Within r2SCAN + spin-orbit coupling, Rb2VCl5 in Fmm2 is found to have a V orbital moment for magnetization along the c axis of -0.034 μ_B and a μ_orb of V (spins ∥ a) of -0.035 μ_B.